DFT results

1. SrMgSi (space group P4/nmm): vdW-DF-cx net magnetization 0.00 Bohr magnetons per atom
2. LiRuF6 (space group P312), +1% equibiaxial strain in (11-20): r²SCAN+D3(BJ) net magnetization 0.38 Bohr magnetons per atom
3. TlUCl6 (space group C2/m): r²SCAN+U net magnetization 0.00 Bohr magnetons per atom
4. Fe3Pd4 (space group C2/m): r2SCAN net magnetization 1.51 Bohr magnetons per atom
5. Cu2CrGeSe4 (space group I-42m), +1.5% biaxial strain in the (001) plane: r2SCAN net magnetization 0.50 Bohr magnetons per atom
6. Lu4N3 (space group I-43m): PBEsol net magnetization 0.00 Bohr magnetons per atom
7. Mg6ZrS8 (space group Cmmm): HSE06 net magnetization 0.00 Bohr magnetons per atom
8. Ca3Y2Sb4 (space group Cc): r2SCAN net magnetization 0.00 Bohr magnetons per atom